Calculated properties

crystal; symmetry; functional; magnetic moment [μB/formula unit]
Fe3RhSi4; R3; PBEsol+SOC; 1.35